Computed values

Calculations on Zr2FePd (P4/mmm, #123) with HSEsol (remark: other calculations of this phase find no net moment) yield a net moment of 1.46 μB/formula unit.
Calculations on Na3LiFe4S8 (P1) with HSE06 yield a total spin moment per formula unit of 0.00 μB.